Simulation summary

When Nb$_{15}$CrNi$_8$O$_{48}$ in P1 is calculated with r²SCAN+U, the conventional cell volume (Z = 1) is 797.0 Å³.
When MgCaPH in R$\bar{3}$m is calculated with PBEsol, the unit cell volume (hexagonal axes) is 434.5 Å³ and the number of formula units Z is 6.